{"compound": "Ba2GdTaO6", "space_group": "Fm-3m", "method": "r²SCAN", "⟨q_Bader⟩(Ba) [e]": 1.59, "⟨q_Bader⟩(Gd) [e]": 2.12, "⟨q_Bader⟩(Ta) [e]": 3.00, "⟨q_Bader⟩(O) [e]": -1.38}